DFT results

| compound | symmetry | case | method | result |
|---|---|---|---|---|
| TeO3 (tellurium trioxide) | R-3c | at 4 GPa | PET-OMAD-S (machine-learned potential) | wavenumber of the lowest-lying optical phonon at the Brillouin zone centre (negative if imaginary) 168.6 cm⁻¹; direction-averaged CLTE at room temperature 7.700 ppm/K; basal-plane linear expansion coefficient α⊥ at room temperature 8.038 ppm/K; c-axis coefficient of thermal expansion (CTE) at room temperature 7.025 ppm/K; Grüneisen parameter at room temperature 0.952; CP(T = 300 K) 73.88 J/(mol K) |
| (110)-oriented RhCoZnAl surface | F-43m | 4.1 Å film | PBEsol+DMFT | electronic specific heat coefficient 74.88 mJ/(mol K²) |